crystal, space group, functional, result
Ba6CuAg3, P21/m, r2SCAN, mean Bader charge (Ba) 0.87 e; mean Bader charge (Cu) -1.27 e; mean Bader charge (Ag) -1.32 e
Zn₄Ta₂O₉, #2, r2SCAN, mean Bader charge (Zn) 1.37 e; mean Bader charge (Ta) 3.03 e; mean Bader charge (O) -1.28 e
WMoCo, Fddd, r2SCAN, mean Bader charge (W) 0.34 e; mean Bader charge (Mo) 0.46 e; mean Bader charge (Co) -0.80 e
Y₂In₂SeS₃, #156, r²SCAN+rVV10, mean Bader charge (Y) 1.98 e; mean Bader charge (In) 0.68 e; mean Bader charge (Se) -1.28 e; mean Bader charge (S) -1.35 e
Nb14PtSn, Cmmm, r2SCAN, mean Bader charge (Nb) 0.19 e; mean Bader charge (Pt) -1.75 e; mean Bader charge (Sn) -0.85 e
Nd₂GeO₅, #14, r2SCAN, mean Bader charge (Nd) 2.25 e; mean Bader charge (Ge) 2.42 e; mean Bader charge (O) -1.38 e
RbBaAsI₆, #149, r²SCAN+rVV10, mean Bader charge (Rb) 0.84 e; mean Bader charge (Ba) 1.50 e; mean Bader charge (As) 0.71 e; mean Bader charge (I) -0.51 e
Pt₃Al₂, #139, r2SCAN, mean Bader charge (Pt) -1.49 e; mean Bader charge (Al) 2.24 e
CsPaAs₂, #166, r²SCAN+rVV10, mean Bader charge (Cs) 0.73 e; mean Bader charge (Pa) 1.91 e; mean Bader charge (As) -1.32 e
KIr2As2, I4/mmm, r2SCAN, mean Bader charge (K) 0.80 e; mean Bader charge (Ir) -0.38 e; mean Bader charge (As) -0.02 e
Y₂Mg₃Ag₂, #12, r2SCAN, mean Bader charge (Y) 1.52 e; mean Bader charge (Mg) 0.62 e; mean Bader charge (Ag) -2.45 e
BaBiO₂Cl, #63, r2SCAN, mean Bader charge (Ba) 1.61 e; mean Bader charge (Bi) 1.79 e; mean Bader charge (O) -1.28 e; mean Bader charge (Cl) -0.84 e
Ca₂Mg, #123, r2SCAN, mean Bader charge (Ca) 0.81 e; mean Bader charge (Mg) -1.63 e
Rb₂CdCl₃F, #71, r²SCAN+rVV10, mean Bader charge (Rb) 0.87 e; mean Bader charge (Cd) 1.32 e; mean Bader charge (Cl) -0.75 e; mean Bader charge (F) -0.80 e
Ba₂In₂Ge₂As, #12, r2SCAN, mean Bader charge (Ba) 1.27 e; mean Bader charge (In) 0.13 e; mean Bader charge (Ge) -0.71 e; mean Bader charge (As) -1.39 e
La₂GeSi, #38, r2SCAN, mean Bader charge (La) 1.25 e; mean Bader charge (Ge) -1.25 e; mean Bader charge (Si) -1.25 e
Mg2CrF6, P42/mnm, r²SCAN+U, mean Bader charge (Mg) 1.80 e; mean Bader charge (Cr) 1.62 e; mean Bader charge (F) -0.87 e
SrNi₂Si₂, #70, r2SCAN, mean Bader charge (Sr) 1.39 e; mean Bader charge (Ni) -0.70 e; mean Bader charge (Si) 0.00 e
Sr₂CrTaO₆, #225, r²SCAN+U, mean Bader charge (Sr) 1.64 e; mean Bader charge (Cr) 1.91 e; mean Bader charge (Ta) 2.96 e; mean Bader charge (O) -1.36 e
ZnSc₆Se₃S₂, #12, r2SCAN, mean Bader charge (Zn) -1.93 e; mean Bader charge (Sc) 1.59 e; mean Bader charge (Se) -1.47 e; mean Bader charge (S) -1.61 e
DyMo₆S₈, #148, r2SCAN, mean Bader charge (Dy) 2.01 e; mean Bader charge (Mo) 0.98 e; mean Bader charge (S) -0.99 e
SrGd₂O₄, #227, r2SCAN, mean Bader charge (Sr) 1.60 e; mean Bader charge (Gd) 2.10 e; mean Bader charge (O) -1.45 e
Ca₂LaMgN, #123, r²SCAN+rVV10, mean Bader charge (Ca) 1.26 e; mean Bader charge (La) 1.05 e; mean Bader charge (Mg) -1.59 e; mean Bader charge (N) -1.98 e
Sr₄Rh₂Zn₃, #12, r2SCAN, mean Bader charge (Sr) 1.08 e; mean Bader charge (Rh) -1.36 e; mean Bader charge (Zn) -0.53 e
LaMnNiP2, I-4m2, r2SCAN, mean Bader charge (La) 1.58 e; mean Bader charge (Mn) 0.80 e; mean Bader charge (Ni) 0.00 e; mean Bader charge (P) -1.19 e
Cs₃Ag₂PuCl₈, #12, r²SCAN+U, mean Bader charge (Cs) 0.89 e; mean Bader charge (Ag) 0.58 e; mean Bader charge (Pu) 2.02 e; mean Bader charge (Cl) -0.73 e
Sc5Bi4, I4/m, r²SCAN+rVV10, mean Bader charge (Sc) 1.36 e; mean Bader charge (Bi) -1.69 e
rhombohedral Y₂Fe₁₇, -, r2SCAN, mean Bader charge (Y) 1.66 e; mean Bader charge (Fe) -0.20 e
Ba₂PdZn₇, #115, r2SCAN, mean Bader charge (Ba) 1.23 e; mean Bader charge (Pd) -0.77 e; mean Bader charge (Zn) -0.24 e
Cu₃Al, #194, r2SCAN, mean Bader charge (Cu) -0.54 e; mean Bader charge (Al) 1.62 e
SrAg₂Au₁₀, #69, r2SCAN, mean Bader charge (Sr) 1.51 e; mean Bader charge (Ag) 0.17 e; mean Bader charge (Au) -0.18 e
C₁₂H₁₂N₂O₂S₂Zn, #43, r²SCAN+rVV10, mean Bader charge (N) -1.32 e; mean Bader charge (H) 0.08 e; mean Bader charge (Zn) 1.12 e; mean Bader charge (C) 0.29 e; mean Bader charge (O) -1.25 e; mean Bader charge (S) -0.24 e